Crystal & Space group & Functional & Result \\
\hline
C10H12N2O4 & P-1, triclinic & BEEF-vdW & conventional cell volume 273.9 Å³; number of formula units Z 1 \\
Cd5STe2Se2 & Cm & r2SCAN & conventional cell volume 493.9 Å³; number of formula units Z 2 \\
C30H28N2O14Zn3 & P-1 & r2SCAN+rVV10 & conventional cell volume (77 atoms) 763.1 Å³ \\
Nb5CuSn3 & P63/mcm, hexagonal & r2SCAN & conventional cell volume (18 atoms) 330.1 Å³ \\
CaCu2SiS4 & I-42m & r2SCAN & conventional cell volume (Z = 2) 313.3 Å³ \\
SnSi5C6 & P3m1, trigonal & GFN1-xTB (tight binding) & conventional cell volume 139.0 Å³; number of formula units Z 1; volume per atom 11.59 Å³ \\
Pb3SnSe4 & C2/m, monoclinic & GFN1-xTB (tight binding) & conventional cell volume 399.6 Å³; number of atoms in the cell 16; volume per atom 24.98 Å³ \\
LiSrHfNbO6 & F-43m, cubic & B1WC & conventional cell volume 511.0 Å³; number of atoms in the cell 40; volume per atom 12.78 Å³ \\
CeRh3 & Pm-3m, cubic & PBE+D3 & conventional cell volume 64.60 Å³; number of formula units Z 1 \\
IrPtSi2 & Pmn21, orthorhombic & PBEsol & conventional cell volume (Z = 2) 115.7 Å³ \\
Ga2Se5 & C2/m, monoclinic & r2SCAN+D4 & conventional cell volume (Z = 2) 351.7 Å³; volume per atom 25.12 Å³ \\
In2S3 & R-3c & HSE06 & conventional cell volume (hexagonal axes, Z = 6) 663.9 Å³ \\
CsTaCl6 & F-43m, cubic & LDA & conventional cell volume 883.5 Å³; number of formula units Z 4; volume per atom 27.61 Å³ \\
ZnSc2S4 & Fd-3m & vdW-DF-cx & conventional cell volume (Z = 8) 1132 Å³ \\
GaAl4P5 & I-4m2, tetragonal & GFN1-xTB (tight binding) & conventional cell volume 432.7 Å³; number of formula units Z 2 \\
PbSb2O6-type SrSb2O6 & - & r2SCAN & conventional cell volume 130.9 Å³; number of atoms in the cell 9; volume per atom 14.54 Å³ \\
Cu2MgI4 & P-3m1, trigonal & r2SCAN+rVV10 & conventional cell volume 207.1 Å³; number of atoms in the cell 7 \\
TaTiCoRu5 & Pm, monoclinic & SevenNet-0 (machine-learned potential) & conventional cell volume (8 atoms) 114.2 Å³ \\
TlSiP & R3m, rhombohedral & PET-MAD-S 1.6 (machine-learned potential) & conventional cell volume (hexagonal axes, 18 atoms) 445.6 Å³ \\
RhZrTe4 & P-3m1, trigonal & r2SCAN+rVV10 & conventional cell volume (6 atoms) 164.4 Å³; volume per atom 27.40 Å³ \\
GaSe & P-6m2 & PET-OMat-S+D3(BJ) (machine-learned potential) & conventional cell volume (Z = 4) 195.8 Å³ \\
Fe6Be2N & Fm-3m & r2SCAN & conventional cell volume 379.4 Å³; number of formula units Z 4; volume per atom 10.54 Å³ \\
SnSi3CGe3 & Pmm2, orthorhombic & GFN1-xTB (tight binding) & conventional cell volume (8 atoms) 164.0 Å³; volume per atom 20.51 Å³ \\
MgSnO3 & Pnma, orthorhombic & r2SCAN0+SOC & conventional cell volume 214.2 Å³; number of atoms in the cell 20 \\
Nb2GaC & R3m, rhombohedral & rev-vdW-DF2 & conventional cell volume (hexagonal axes, Z = 3) 174.0 Å³ \\
CaPtN & Pmmm, orthorhombic & r2SCAN+rVV10 & conventional cell volume 199.0 Å³; number of atoms in the cell 12 \\
KBePO4 & P63, hexagonal & r2SCAN & conventional cell volume 172.2 Å³; number of formula units Z 2 \\
LaNiZnGa & R3m, rhombohedral & HSE12+SOC & conventional cell volume (hexagonal axes, Z = 3) 238.6 Å³ \\
MgScZn4 & Pmmm, orthorhombic & r2SCAN & conventional cell volume (Z = 1) 100.9 Å³ \\
LiClF & I4/mmm & PBEsol & conventional cell volume (12 atoms) 174.7 Å³; volume per atom 14.56 Å³ \\
In4AlBN6 & P3m1, trigonal & PBEsol & conventional cell volume 156.7 Å³; number of atoms in the cell 12 \\
Y3Ir2Au & P4/mmm, tetragonal & MS-PBEl & conventional cell volume (6 atoms) 125.7 Å³ \\